Calculated properties

amorphous Si58La16Ti15B11 oxide by r2SCAN+rVV10 (remark: a learned potential made the glass) -> S_vib(300 K) 1.97 k_B per atom, ZPVE 94.9 meV per atom
intermetallic TiFeCoIn (space group #216) by r2SCAN -> frequency of the lowest Γ-point optical mode (negative values denote imaginary frequencies) 232.0 cm⁻¹, mean linear expansion coefficient α at 300 K 8.325 ×10⁻⁶ K⁻¹, Gruneisen gamma at 300 K 1.663, Cp at 300 K 92.84 J/(mol K), standard entropy at 298.15 K 107.80 J/(mol K)